- monoclinic W2VSnS8 (Cm): rVV10 DOS within ~0.4 eV of EF 0.470 states/eV per atom
- trigonal Ta3TeBr4Cl3 (P3m1): r²SCAN+rVV10 shifted to the HSE06 gap refractive index perpendicular to the c axis at 589 nm 2.29, refractive index along the c axis at 589 nm 2.56